DFT results

Within r²SCAN, HfNiIrGa [F-43m] is found to have a density of states at the Fermi level of 0.16 per eV per atom.